{"formula": "Fd-3m YPt2(111) on C2/m ZnV2O6(10-1)", "xc": "r²SCAN+rVV10 with HSE06 band edges", "remark": "this method failed a lab check: a barrier's change between two metals on one substrate", "φBn [eV]": 0.47, "φBp [eV]": 3.11}
{"formula": "Ag(001) bonded to MgF2(100) (rutile type)", "xc": "r²SCAN+rVV10 with HSE06 band edges", "φBn [eV]": 2.24}
{"formula": "hexagonal NiSb(10-11)/trigonal Mg3Nb6O11(10-10) contact, fit 2", "xc": "r²SCAN+rVV10 with HSE06 band edges", "remark": "this method failed a lab check: a barrier's change between two metals on one substrate", "φBn [eV]": 0.708, "φBp [eV]": 0.473}
{"formula": "HfW2/Cd2SeTe(001) Schottky junction", "xc": "r²SCAN with HSE06 band edges", "remark": "this method failed its lab check", "φBn [eV]": 0.06, "φBp [eV]": 1.04}
{"formula": "β-Mo2N(101)/hexagonal CuAlO2(11-20) contact", "xc": "r²SCAN+rVV10 with HSE06 band edges", "remark": "this method failed a lab check: a barrier's change between two metals on one substrate", "φBn [eV]": 1.59, "φBp [eV]": 1.91}
{"formula": "Rh2Si on Si(111), with segregated Y", "xc": "r²SCAN with HSE06 band edges", "remark": "this method failed its lab check", "φBn [eV]": 0.51, "φBp [eV]": 0.61}
{"formula": "monoclinic TaSb2(001)/rhombohedral RbNdS2(0001) contact", "xc": "r²SCAN+rVV10 with HSE06 band edges", "remark": "this method failed a lab check: a barrier's change between two metals on one substrate; 4f levels left out", "φBn [eV]": 2.79, "φBp [eV]": 0.289}
{"formula": "orthorhombic TiGe2(111)/tetragonal Ga2Te5(101) contact", "xc": "r²SCAN+rVV10 with HSE06 band edges", "remark": "this method failed a lab check: a barrier's change between two metals on one substrate", "φBn [eV]": 0.66, "φBp [eV]": 0.83}
{"formula": "Zn on CdTe(001)", "xc": "r²SCAN with HSE06 band edges", "remark": "this method failed a lab check: a barrier's change between two contacts on one III–V crystal; this method failed a lab check: a barrier's change between two nitrides or other such compounds on Si or Ge", "φBn [eV]": 0.54, "φBp [eV]": 0.70}
{"formula": "cubic Ca(110)/rocksaline MgMoN2(10-12) contact", "xc": "r²SCAN+rVV10 with HSE06 band edges", "remark": "this method failed a lab check: a barrier's change between two metals on one substrate", "φBn [eV]": 1.10, "φBp [eV]": 0.181}
{"formula": "single-layer SnS2 contacted by RuO2(110)", "xc": "r²SCAN+rVV10 with HSE06 band edges", "remark": "this method failed a lab check: a barrier's change between two contacts, against spectra", "φBn [eV]": 0.641, "φBp [eV]": 1.82}
{"formula": "AlB2-type YSi2(10-11)/4H SiC(11-20) contact", "xc": "r²SCAN+rVV10 with HSE06 band edges", "remark": "this method failed a lab check: a barrier's change between two metals on one substrate", "φBn [eV]": 1.50, "φBp [eV]": 1.65}